We ran r2SCAN meta-GGA on Mo₄Fe₄AlSi₃ (#6) and found that its total magnetization is 0.00 μB per formula unit.

When Ba₃Ni₂O₆ (#139) is calculated with r2SCAN+U, the magnetic moment per formula unit is 0.00 μB.

When SrGaSiH (P-3m1) is calculated with r2SCAN meta-GGA, the total magnetization is 0.00 μB per formula unit.

When Mn5PtAs2 (P4/nmm) is calculated with r2SCAN+rVV10, the magnetic moment per formula unit is 0.00 μB.